formula	space group	functional	formation energy from the elements [eV atom⁻¹]
ordered BeSe0.4Te0.6	I-4m2	DFT-LDA	-0.51
CrLaAs2	R-3m	r²SCAN	-1.04